KSrTiOsO6 (P4mm) was studied in r2SCAN+U, where its conventional cell volume (10 atoms) equals 119.8 Å³.

ScZn₂Ga (P4/mmm) was studied in r2SCAN, where its conventional cell volume (4 atoms) equals 65.76 Å³.

Within r2SCAN, SbNO (P-4) is found to have a conventional cell volume of 230.4 Å³ and a number of atoms in the cell of 12.

Within SevenNet-0 (machine-learned potential), Zn₂SSe (P3m1) is found to have a conventional cell volume of 262.8 Å³ and a number of atoms in the cell of 12.

BaRhPdSi₂ (I-4m2) was studied in r2SCAN, where its conventional cell volume (10 atoms) equals 212.2 Å³ and its volume per atom equals 21.22 Å³.

Within rVV10, TiAs2S6 (R3) is found to have a conventional cell volume (hexagonal axes, Z = 3) of 658.2 Å³.

Within r2SCAN, CsTa₁₂Ge₃C₆Se₆ (P-62m) is found to have a conventional cell volume of 515.8 Å³ and a number of formula units Z of 1.

TaMo₂ (Fmmm) was studied in PET-MAD-S 1.6 (machine-learned potential), where its conventional cell volume (Z = 4) equals 196.8 Å³ and its volume per atom equals 16.40 Å³.

MgCN₂ (magnesium cyanamide) (Pnma) was studied in r2SCAN, where its conventional cell volume equals 169.0 Å³ and its number of formula units Z equals 4.

Within r2SCAN, B₂O₃ (boron trioxide) (Ccc2) is found to have a conventional cell volume (Z = 8) of 454.4 Å³ and a volume per atom of 11.36 Å³.

Within rigid-ion Morse (force field), Mg3ZnGe2O8 (Cm) is found to have a conventional cell volume (28 atoms) of 269.1 Å³.

Ti₂Ge (P-62m) was studied in PBEsol, where its conventional cell volume equals 142.9 Å³ and its number of atoms in the cell equals 9.

Cr₂Sn (I4/mmm) was studied in PBEsol, where its conventional cell volume equals 83.81 Å³ and its number of atoms in the cell equals 6.

NaRuO₂ (Fd-3m) was studied in r2SCAN, where its conventional cell volume (64 atoms) equals 681.0 Å³ and its volume per atom equals 10.64 Å³.

Within LDA, YSbTe (P4/nmm) is found to have a conventional cell volume (6 atoms) of 158.7 Å³ and a volume per atom of 26.45 Å³.

Hf₂TaNbGe₂ (Immm) was studied in PBEsol (remark: doubtful: it relaxed to a cell whose proportions differ from the given one's by over 8%), where its conventional cell volume equals 214.2 Å³ and its number of atoms in the cell equals 12.

Within PBEsol, Sr₂FeMnO₆ (Fm-3m) is found to have a conventional cell volume (Z = 4) of 438.2 Å³.

Within LDA, ZrMnCoGe (F-43m) is found to have a conventional cell volume (16 atoms) of 205.8 Å³.

InAl₂N₃ (I-4m2) was studied in AM05, where its conventional cell volume equals 145.0 Å³, its number of formula units Z equals 2 and its volume per atom equals 12.09 Å³.

ZrTiSnS₆ (Cm) was studied in HSE06+D3(BJ), where its conventional cell volume equals 371.1 Å³ and its number of atoms in the cell equals 18.

Mg₅S₂Te₃ (I-4m2) was studied in PBEsol+D3(BJ), where its conventional cell volume equals 546.0 Å³, its number of formula units Z equals 2 and its volume per atom equals 27.30 Å³.

BaSrBi2O2S3 (Cm) was studied in r2SCAN, where its conventional cell volume equals 431.7 Å³ and its number of atoms in the cell equals 18.

NiIr₃Co₄ (C222) was studied in HISS, where its conventional cell volume (16 atoms) equals 207.1 Å³ and its volume per atom equals 12.94 Å³.

Within MACE-MPA-0 (machine-learned potential), WNiCu₂ (P4mm) is found to have a conventional cell volume of 51.31 Å³ and a number of atoms in the cell of 4.

Within PBEsol, body-centered cubic gold is found to have a conventional cell volume of 34.72 Å³ and a number of atoms in the cell of 2.

W3MoSi8 (C2/m) was studied in PET-MAD-S 1.6 (machine-learned potential), where its conventional cell volume equals 319.5 Å³, its number of formula units Z equals 2 and its volume per atom equals 13.31 Å³.

Within r2SCAN, TaW (Pm-3m) is found to have a conventional cell volume (Z = 1) of 33.70 Å³.

NbNi8 (I4/mmm) was studied in MACE-MPA-0 (machine-learned potential), where its conventional cell volume (18 atoms) equals 209.3 Å³.

Within r2SCAN, SrCa₃(CO₃)₄ (R32) is found to have a conventional cell volume (hexagonal axes, 60 atoms) of 780.6 Å³.

BeAlB (F-43m) was studied in HSE06, where its conventional cell volume (12 atoms) equals 120.6 Å³ and its volume per atom equals 10.05 Å³.

Within MACE-MPA-0 (machine-learned potential), MgCdZnO₃ (P3m1) is found to have a conventional cell volume (Z = 1) of 66.54 Å³.

AlSb (Cmcm) was studied in PBE, where its conventional cell volume equals 192.5 Å³, its number of atoms in the cell equals 8 and its volume per atom equals 24.06 Å³.